- BaIrP (barium iridium phosphide) (space group No. 198): DFT (PBE) shear modulus 32.6 GPa, Young's modulus 88 GPa